Simulation summary

MgPdAl [No. 74] by r2SCAN meta-GGA (remark: metallic, and in good metals electrons carry most of the heat) => ratio of bulk modulus to shear modulus 1.76, longitudinal speed of sound 6.03 km s⁻¹, shear wave velocity 3.43 km s⁻¹, vm 3.81 km s⁻¹, Debye characteristic temperature 446 K, amorphous limit of the lattice thermal conductivity 1.1 W/m·K
RuCu3Zn4 [P4/mmm] by r2SCAN meta-GGA (remark: metallic, and in good metals electrons carry most of the heat) => ratio of bulk modulus to shear modulus 3.17, longitudinal speed of sound 4.85 km s⁻¹, shear wave velocity 2.29 km s⁻¹, vm 2.57 km s⁻¹, Debye characteristic temperature 328 K, amorphous limit of the lattice thermal conductivity 0.96 W/m·K
HfGeS₄ [No. 36] by r2SCAN+rVV10 => ratio of bulk modulus to shear modulus 1.41, longitudinal speed of sound 3.65 km s⁻¹, shear wave velocity 2.21 km s⁻¹, vm 2.44 km s⁻¹, Debye characteristic temperature 261 K, amorphous limit of the lattice thermal conductivity 0.58 W/m·K
Sr₂Ca₃Pd₂ [No. 12] by r2SCAN meta-GGA (remark: metallic, and in good metals electrons carry most of the heat) => ratio of bulk modulus to shear modulus 2.01, longitudinal speed of sound 3.37 km s⁻¹, shear wave velocity 1.84 km s⁻¹, vm 2.05 km s⁻¹, Debye characteristic temperature 191 K, amorphous limit of the lattice thermal conductivity 0.38 W/m·K
As4Se3 [R-3m] by r2SCAN+rVV10 (remark: metallic, and in good metals electrons carry most of the heat) => ratio of bulk modulus to shear modulus 1.56, longitudinal speed of sound 3.61 km s⁻¹, shear wave velocity 2.12 km s⁻¹, vm 2.35 km s⁻¹, Debye characteristic temperature 246 K, amorphous limit of the lattice thermal conductivity 0.54 W/m·K
MnFeRhGe [No. 31] by r2SCAN meta-GGA (remark: metallic, and in good metals electrons carry most of the heat) => ratio of bulk modulus to shear modulus 2.40, longitudinal speed of sound 5.07 km s⁻¹, shear wave velocity 2.62 km s⁻¹, vm 2.93 km s⁻¹, Debye characteristic temperature 370 K, amorphous limit of the lattice thermal conductivity 1.0 W/m·K
MoRh₆Zn [No. 123] by r2SCAN meta-GGA (remark: metallic, and in good metals electrons carry most of the heat) => ratio of bulk modulus to shear modulus 2.02, longitudinal speed of sound 6.04 km s⁻¹, shear wave velocity 3.30 km s⁻¹, vm 3.68 km s⁻¹, Debye characteristic temperature 456 K, amorphous limit of the lattice thermal conductivity 1.2 W/m·K
VCoPt6 [P4/mmm] by r2SCAN meta-GGA (remark: metallic, and in good metals electrons carry most of the heat) => ratio of bulk modulus to shear modulus 2.32, longitudinal speed of sound 4.66 km s⁻¹, shear wave velocity 2.44 km s⁻¹, vm 2.73 km s⁻¹, Debye characteristic temperature 332 K, amorphous limit of the lattice thermal conductivity 0.89 W/m·K
K2CeYSe4 [P2/m] by r2SCAN+rVV10 => ratio of bulk modulus to shear modulus 1.58, longitudinal speed of sound 4.09 km s⁻¹, shear wave velocity 2.40 km s⁻¹, vm 2.66 km s⁻¹, Debye characteristic temperature 255 K, amorphous limit of the lattice thermal conductivity 0.51 W/m·K
Sc₂(SO₃)₃ [No. 176] by r2SCAN meta-GGA => ratio of bulk modulus to shear modulus 1.40, longitudinal speed of sound 3.70 km s⁻¹, shear wave velocity 2.24 km s⁻¹, vm 2.47 km s⁻¹, Debye characteristic temperature 296 K, amorphous limit of the lattice thermal conductivity 0.74 W/m·K
Y2Pt4Al3Ge [P-4m2] by r2SCAN meta-GGA (remark: metallic, and in good metals electrons carry most of the heat) => ratio of bulk modulus to shear modulus 3.03, longitudinal speed of sound 4.51 km s⁻¹, shear wave velocity 2.16 km s⁻¹, vm 2.43 km s⁻¹, Debye characteristic temperature 275 K, amorphous limit of the lattice thermal conductivity 0.71 W/m·K
BaCu6Te6S [P2] by r2SCAN meta-GGA => ratio of bulk modulus to shear modulus 2.04, longitudinal speed of sound 3.70 km s⁻¹, shear wave velocity 2.02 km s⁻¹, vm 2.25 km s⁻¹, Debye characteristic temperature 233 K, amorphous limit of the lattice thermal conductivity 0.52 W/m·K
Cu₄Au₄Ge [No. 139] by r2SCAN meta-GGA (remark: metallic, and in good metals electrons carry most of the heat) => ratio of bulk modulus to shear modulus 6.56, longitudinal speed of sound 3.51 km s⁻¹, shear wave velocity 1.25 km s⁻¹, vm 1.42 km s⁻¹, Debye characteristic temperature 171 K, amorphous limit of the lattice thermal conductivity 0.55 W/m·K
BaPr₂NiO₅ [No. 71] by r2SCAN+U => ratio of bulk modulus to shear modulus 2.14, longitudinal speed of sound 5.53 km s⁻¹, shear wave velocity 2.97 km s⁻¹, vm 3.31 km s⁻¹, Debye characteristic temperature 399 K, amorphous limit of the lattice thermal conductivity 1.0 W/m·K
GaPOS₃ [No. 1] by r2SCAN meta-GGA => ratio of bulk modulus to shear modulus 1.41, longitudinal speed of sound 4.44 km s⁻¹, shear wave velocity 2.68 km s⁻¹, vm 2.96 km s⁻¹, Debye characteristic temperature 319 K, amorphous limit of the lattice thermal conductivity 0.71 W/m·K
TiRhPdAl [I-4m2] by r2SCAN meta-GGA (remark: metallic, and in good metals electrons carry most of the heat) => ratio of bulk modulus to shear modulus 2.70, longitudinal speed of sound 5.95 km s⁻¹, shear wave velocity 2.96 km s⁻¹, vm 3.33 km s⁻¹, Debye characteristic temperature 407 K, amorphous limit of the lattice thermal conductivity 1.1 W/m·K